First-principles data

compound; space group; case; functional; remark; formation energy with Fermi level in mid gap [eV]
CsTeSe3; P2_1/c; arsenic replacing selenium, lattice site 4e (0.45, 0.2, 0.58), growth environment where the defect forms most readily; r²SCAN+rVV10 with HSE06 band edges; further charges may be stable; 0.55
Hf3ZrS8; R-3m; Al on Zr's site, in the growth that favours it most; r²SCAN+rVV10 with HSE06 band edges; -; 1.00
BaSr2MgSi2O8; P-3m1; phosphorus replacing silicon, in the growth environment that most promotes this defect; r²SCAN with HSE06 band edges; -; -0.20
Ba3SrO4; Cmmm; interstitial O, in the growth that favours it most; r²SCAN with HSE06 band edges; further charges may be stable; 0.83
strontium thioaluminate; Fddd; europium replacing strontium, 8a site (0.12, 0.12, 0.12), most favorable growth conditions for the defect; r²SCAN with HSE06 band edges; -; -0.08
La(CN2)Cl; P2_1/m; sulfur replacing nitrogen, Wyckoff 2e, x = 0.12, y = 0.25, z = 0.88, equilibrated with the competing phases the compound would decompose into; r²SCAN with HSE06 band edges; -; 3.26
Ti3O3N2; Cmcm; N vacancy, in equilibrium with the phases into which the crystal would decompose; r²SCAN with HSE06 band edges; further charges may be stable; 0.48
BiSe2; C2/m; Se vacancy, site 4i at 0.39 0 0.93, in the growth that favours it most; r²SCAN+rVV10 with HSE06 band edges; -; 0.96
GaAlSb2; P-4m2; Mg on Al's site, in the growth that favours it most; r²SCAN+rVV10 with HSE06 band edges; -; 0.38
LiTiF5; C2/c; magnesium replacing lithium, in the growth environment that most promotes this defect; r²SCAN with HSE06 band edges; further charges may be stable; -1.25
CuGa2AsTe2; I-4m2; copper-site vacancy, in the growth environment that most promotes this defect; r²SCAN+rVV10 with HSE06 band edges; -; -0.19
CdSnSbP; Cc; oxygen replacing antimony, in the growth environment that most promotes this defect; r²SCAN+rVV10 with HSE06 band edges; -; 2.25
C14H13N5O5; P-1; fluorine replacing oxygen, Wyckoff position 2i (0.34, 0.68, 0.61), chemical potentials set by the decomposition products; r²SCAN+rVV10 with HSE06 band edges; further charges may be stable; 1.40
Li2ScIO6; R3; carbon replacing oxygen, 9b site (0.01, 0.38, 0.45), in equilibrium with the compound's decomposition products; r²SCAN with HSE06 band edges; further charges may be stable; 8.06
KNa2O(OH); I4mm; interstitial H, in the growth that favours it most; r²SCAN with HSE06 band edges; further charges may be stable; 0.15
CaZn2Sb2; P-3m1; calcium-site vacancy, in the growth environment that most promotes this defect; r²SCAN+rVV10 with HSE06 band edges; -; -0.03